First-principles data

| Crystal | Symmetry | Method | Remark | Result |
|---|---|---|---|---|
| SrAgTeF | P4/nmm, #129 | r2SCAN with spin–orbit coupling | - | intrinsic Seebeck coefficient along the a axis at 900 K -290 uV/K; Seebeck tensor component S_cc at 900 K without doping -1033 uV/K |
| HoIrSi3 | I4mm | HSE | - | S (undoped, 300 K) 2 uV/K; S (undoped, 600 K) 3 uV/K; S (undoped, 900 K) 4 uV/K |
| CsYbBr3 | Pm-3m | r2SCAN with spin–orbit coupling | The undoped crystal's own electrons and holes change the coefficient by 10 μV/K or more up to 10¹⁸ per cm³ at 300 K, up to 10²⁰ at 600 K and up to 10²¹ at 900 K, and the second set's often at heavier doping and lower temperature too. Those values, of which some even have their sign reversed, hang on the gap, and on giving electrons and holes the same relaxation time. r2SCAN usually makes a gap too narrow. HSE06 gives these bands a gap of 2.36 eV; The holes are so heavy that they may hop rather than move in bands, which the calculation assumes | S (undoped, 300 K) -648 uV/K; S (undoped, 600 K) -308 uV/K; S (undoped, 900 K) -254 uV/K |
| CdIn2SnAs4 | I-42m, #121 | r2SCAN with spin–orbit coupling | The undoped crystal's own electrons and holes change the coefficient by 10 μV/K or more up to 10¹⁹ per cm³ at 300 K, up to 10¹⁹ at 600 K and up to 10²⁰ at 900 K, and the second set's often at heavier doping and lower temperature too. Those values, of which some even have their sign reversed, hang on the gap, and on giving electrons and holes the same relaxation time. r2SCAN usually makes a gap too narrow. HSE06 gives these bands a gap of 0.30 eV | S (undoped, 300 K) -76 uV/K; S (undoped, 600 K) -68 uV/K; S (undoped, 900 K) -62 uV/K |
| TlAgI2 | I4/mcm | r2SCAN with spin–orbit coupling | - | intrinsic Seebeck coefficient along the a axis at 900 K -739 uV/K; Seebeck tensor component S_cc at 900 K without doping -380 uV/K |
| Ca2AuN | Cmcm, #63 | HSE06 with spin–orbit coupling | - | intrinsic Seebeck coefficient along the a axis at 300 K 91 uV/K; intrinsic Seebeck coefficient along the a axis at 600 K 53 uV/K; intrinsic Seebeck coefficient along the a axis at 900 K 15 uV/K |
| YAgSe2 | P-421m | r2SCAN with spin–orbit coupling | - | intrinsic Seebeck coefficient along the a axis at 900 K -1 uV/K; Seebeck tensor component S_cc at 900 K without doping -288 uV/K |
| AgHg2AlTe4 | I-42m, #121 | r2SCAN with spin–orbit coupling | The undoped crystal's own electrons and holes change the coefficient by 10 μV/K or more up to 10¹⁸ per cm³ at 600 K and up to 10¹⁹ at 900 K, and the second set's often at heavier doping and lower temperature too. Those values, of which some even have their sign reversed, hang on the gap, and on giving electrons and holes the same relaxation time. r2SCAN usually makes a gap too narrow. HSE06 gives these bands a gap of 0.74 eV | intrinsic Seebeck coefficient along the a axis at 300 K -484 uV/K; intrinsic Seebeck coefficient along the a axis at 600 K -235 uV/K; intrinsic Seebeck coefficient along the a axis at 900 K -168 uV/K; Seebeck tensor component S_cc at 300 K without doping -453 uV/K; Seebeck tensor component S_cc at 600 K without doping -212 uV/K; Seebeck tensor component S_cc at 900 K without doping -145 uV/K |
| W2MoSe4S2 | P3m1 | HSE06 with spin–orbit coupling | - | S (undoped, 600 K) -201 uV/K; S (undoped, 900 K) -164 uV/K |
| CaLa2Ta2N6 | I4/mmm, #139 | HSE06 with spin–orbit coupling | - | S (undoped, 600 K) -379 uV/K; S (undoped, 900 K) -249 uV/K |
| HgP2 | P6_3/mmc, #194 | r2SCAN with spin–orbit coupling | The undoped crystal's own electrons and holes change the coefficient by 10 μV/K or more up to 10¹⁹ per cm³ at 600 K and up to 10²⁰ at 900 K, and the second set's often at heavier doping and lower temperature too. Those values, of which some even have their sign reversed, hang on the gap, and on giving electrons and holes the same relaxation time. r2SCAN usually makes a gap too narrow. HSE06 gives these bands a gap of 0.27 eV | S (undoped, 300 K) -121 uV/K; S (undoped, 600 K) -115 uV/K; S (undoped, 900 K) -85 uV/K |
| Sr2CaAs2 | Ibam, #72 | HSE06 with spin–orbit coupling | - | S (undoped, 900 K) -431 uV/K |
| Cu2In2Se3S | C2, #5 | r2SCAN with spin–orbit coupling | The undoped crystal's own electrons and holes change the coefficient by 10 μV/K or more up to 10¹⁸ per cm³ at 300 K, up to 10¹⁹ at 600 K and up to 10²⁰ at 900 K, and the second set's often at heavier doping and lower temperature too. Those values, of which some even have their sign reversed, hang on the gap, and on giving electrons and holes the same relaxation time. r2SCAN usually makes a gap too narrow. HSE06 gives these bands a gap of 0.85 eV | S (undoped, 300 K) -183 uV/K; S (undoped, 600 K) -101 uV/K; S (undoped, 900 K) -77 uV/K |
| CuAlZrS4 | Imma, #74 | r2SCAN with spin–orbit coupling | The undoped crystal's own electrons and holes change the coefficient by 10 μV/K or more up to 10¹⁸ per cm³ at 300 K, up to 10¹⁹ at 600 K and up to 10²⁰ at 900 K, and the second set's often at heavier doping and lower temperature too. Those values, of which some even have their sign reversed, hang on the gap, and on giving electrons and holes the same relaxation time. r2SCAN usually makes a gap too narrow. HSE06 gives these bands a gap of 0.86 eV | Seebeck tensor component S_cc at 300 K without doping -55 uV/K; Seebeck tensor component S_cc at 600 K without doping 25 uV/K; Seebeck tensor component S_cc at 900 K without doping 57 uV/K |
| Bi4Te3S3 | R3m, #160 | r2SCAN with spin–orbit coupling | The undoped crystal's own electrons and holes change the coefficient by 10 μV/K or more up to 10¹⁹ per cm³ at 300 K, up to 10²⁰ at 600 K and up to 10²⁰ at 900 K, and the second set's often at heavier doping and lower temperature too. Those values, of which some even have their sign reversed, hang on the gap, and on giving electrons and holes the same relaxation time. r2SCAN usually makes a gap too narrow. HSE06 gives these bands a gap of 0.03 eV | S (undoped, 300 K) 14 uV/K |
| Er2MgGe2 | P4/mbm, #127 | HSE | - | intrinsic Seebeck coefficient along the a axis at 300 K 4 uV/K; intrinsic Seebeck coefficient along the a axis at 600 K 9 uV/K; intrinsic Seebeck coefficient along the a axis at 900 K 15 uV/K; Seebeck tensor component S_cc at 300 K without doping -3 uV/K; Seebeck tensor component S_cc at 600 K without doping -6 uV/K; Seebeck tensor component S_cc at 900 K without doping -9 uV/K |